{"formula": "BiNiO(AsO4)", "sg": "P-1, no. 2", "case": "(12-1)-oriented surface, terminated by O (out of 3 O), with Ni, BiO, As, O, 2 O (out of 3 O) and 3 O beneath, from the bulk band edges", "xc": "hybrid DFT (HSE06)", "VBM depth below vacuum [eV]": 6.64}